DFT results

1. BaNiO₃ (No. 186), ε_[11-20] = +1.5%, uniaxial: HSE06+BSE lowest optically allowed excitonic transition energy 2.856 eV
2. NaCdIrH6 (F-43m), at 2.5 GPa: HSE06+BSE lowest optically allowed excitonic transition energy 4.638 eV, index of refraction at 589 nm (excitons included) 2.417